Simulation summary

According to GGA-PBEsol, InAl2As3 (space group Imm2) (at 2 GPa) (remark: without LO-TO splitting) has a highest-frequency Γ mode without LO–TO splitting of 365 cm-1.

According to PET-OMat-S (machine-learned potential), tetragonal Al3AgAs2Se2 (space group P-4m2, no. 115) (remark: without LO-TO splitting) has a highest-frequency Γ mode without LO–TO splitting of 384 cm-1.

At the r2SCAN meta-GGA level, cubic Y4C3 (space group I-43d, no. 220) (remark: without LO-TO splitting) shows a highest-frequency Γ mode without LO–TO splitting of 527 cm-1.

At the HSE06 hybrid DFT level, orthorhombic GaZn2PtSr (space group Imm2, no. 44) (remark: without LO-TO splitting) shows a highest-frequency Γ mode without LO–TO splitting of 184 cm-1.

At the HISS level, Li2PtSn (space group F-43m) (remark: without LO-TO splitting) shows a highest-frequency Γ mode without LO–TO splitting of 395 cm-1.

At the r2SCAN+D3(BJ) level, rhombohedral carbon diselenide (space group R-3c, no. 167) (remark: without LO-TO splitting) shows a highest-frequency Γ mode without LO–TO splitting of 1338 cm-1.

According to HSE06 hybrid DFT, orthorhombic Pt2Ta (space group Cmcm, no. 63) (-0.75% [100] uniaxial strain) (remark: without LO-TO splitting) has a highest-frequency Γ mode without LO–TO splitting of 188 cm-1.

According to HSE06 hybrid DFT, tetragonal CoTi2 (space group I4/mmm, no. 139) (P = 8 GPa) (remark: without LO-TO splitting) has a highest-frequency Γ mode without LO–TO splitting of 365 cm-1.

At the r2SCAN+rVV10 level, hexagonal germanium(II) iodide (space group P6_3mc, no. 186) (remark: without LO-TO splitting) shows a highest-frequency Γ mode without LO–TO splitting of 189 cm-1.

According to GGA-PBEsol, rhombohedral Ga2InB2Sb5 (space group R3m, no. 160) (remark: without LO-TO splitting) has a highest-frequency Γ mode without LO–TO splitting of 533 cm-1.

At the r2SCAN+U level, monoclinic CoNaH2BP2O9 (space group P2_1/c, no. 14) (remark: without LO-TO splitting) shows a highest-frequency Γ mode without LO–TO splitting of 3592 cm-1.

According to r2SCAN+U, cubic cobalt indate (space group Fd-3m, no. 227) (remark: without LO-TO splitting) has a highest-frequency Γ mode without LO–TO splitting of 598 cm-1.

At the r2SCAN+rVV10 level, trigonal barium tetrathiophosphate (space group P-3m1, no. 164) (remark: has imaginary modes; without LO-TO splitting) shows a highest-frequency Γ mode without LO–TO splitting of 599 cm-1.

According to r2SCAN meta-GGA, stannite CdCu2GeTe4 (remark: without LO-TO splitting) has a highest-frequency Γ mode without LO–TO splitting of 222 cm-1.

According to r2SCAN meta-GGA, B2 PdAl (space group Pm-3m) (+1.12% shear strain between [110] and [001]) (remark: without LO-TO splitting) has a highest-frequency Γ mode without LO–TO splitting of 245 cm-1.

According to r2SCANh, tetragonal HgMgSe2 (space group I-42d, no. 122) (remark: without LO-TO splitting) has a highest-frequency Γ mode without LO–TO splitting of 290 cm-1.

At the r2SCAN+rVV10 level, rhombohedral In2Cs3Cl9 (space group R-3c, no. 167) (remark: without LO-TO splitting) shows a highest-frequency Γ mode without LO–TO splitting of 303 cm-1.

According to AM05, rhombohedral Pb2Li2PSb (space group R3m, no. 160) (remark: without LO-TO splitting) has a highest-frequency Γ mode without LO–TO splitting of 265 cm-1.

At the MACE-MPA-0 (machine-learned potential) level, orthorhombic Sb2Te5 (space group Fdd2, no. 43) (remark: without LO-TO splitting) shows a highest-frequency Γ mode without LO–TO splitting of 170 cm-1.

At the MACE-MPA-0 (machine-learned potential) level, tetragonal CuAg2SiTe4 (space group I-42m, no. 121) (remark: without LO-TO splitting) shows a highest-frequency Γ mode without LO–TO splitting of 302 cm-1.

According to r2SCAN meta-GGA, tetragonal HgAg2GeTe4 (space group I-4, no. 82) (under biaxial strain of -1.5% in the (001) plane) (remark: without LO-TO splitting) has a highest-frequency Γ mode without LO–TO splitting of 212 cm-1.

At the HSE06 hybrid DFT level, tetragonal LaBaS2F (space group P4/nmm, no. 129) (remark: without LO-TO splitting) shows a highest-frequency Γ mode without LO–TO splitting of 376 cm-1.

According to r2SCAN meta-GGA, hexagonal Pt5W (space group P-62m, no. 189) (+3% [1-100] uniaxial strain) (remark: without LO-TO splitting) has a highest-frequency Γ mode without LO–TO splitting of 184 cm-1.

According to MACE-MPA-0 (machine-learned potential), triclinic Zn2Cd4Se2Te3S (space group P1, no. 1) (remark: without LO-TO splitting) has a highest-frequency Γ mode without LO–TO splitting of 255 cm-1.